We ran AM05 on gamma-Si3N4 (Fd-3m) and found that its volume of the conventional unit cell is 463.6 Å³, its number of formula units Z is 8 and its volume per atom is 8.279 Å³.
We ran r2SCAN on ErPt3Al5 (Pnma, no. 62) and found that its cell volume V (Z = 4) is 607.0 Å³.
When CaCu5 (P6/mmm, no. 191) is calculated with PET-OMat-S (machine-learned potential), the volume of the conventional unit cell (Z = 1) is 90.80 Å³.
We ran PBE on Ti2MoPt (Fm-3m, no. 225) and found that its unit cell volume (Z = 4) is 248.2 Å³.
We ran PBEsol on Heusler YAg2In and found that its volume of the conventional unit cell is 325.3 Å³, its number of formula units Z is 4 and its volume per atom is 20.33 Å³.
When Li2GaAlO4 (I-4, no. 82) is calculated with r2SCAN, the volume of the conventional unit cell (16 atoms) is 166.3 Å³ and the volume per atom is 10.39 Å³.
When Au2AlFeO4 (R-3m) is calculated with r2SCAN, the volume of the conventional unit cell (hexagonal axes, Z = 3) is 281.1 Å³.
We ran r2SCAN on ordered Sn0.5Ge0.5 (Cm, no. 8) and found that its unit-cell volume (8 atoms) is 219.8 Å³ and its volume per atom is 27.47 Å³.
When HfZrO4 (Pc) is calculated with SevenNet-0 (machine-learned potential), the unit-cell volume is 138.0 Å³ and the number of atoms in the cell is 12.
We ran PBEsol on ZrGe2Si3O12 (P1, no. 1) and found that its unit cell volume is 254.5 Å³ and its number of atoms in the cell is 18.
When CoTi (Pm-3m, no. 221) is calculated with PBEsol, the unit cell volume (2 atoms) is 25.33 Å³.
When HfZrTiIn (Pmmm, no. 47) is calculated with r2SCAN, the cell volume is 82.36 Å³, the number of atoms in the cell is 4 and the volume per atom is 20.59 Å³.
We ran PET-OMAD-S (machine-learned potential) on Ca3Ag2AsP3 (Cm) and found that its unit cell volume is 375.2 Å³ and its number of atoms in the cell is 18.
When CsAcCoO4 (P21/m, no. 11) is calculated with r2SCAN+U, the volume of the conventional unit cell (Z = 2) is 283.9 Å³ and the volume per atom is 20.28 Å³.
When CuAlSeTe (I212121, no. 24) is calculated with r2SCAN, the unit cell volume (Z = 4) is 391.1 Å³.
When ordered GaTe0.5S0.5 (Pmn21, no. 31) is calculated with PBEsol, the volume of the unit cell is 218.9 Å³ and the number of atoms in the cell is 8.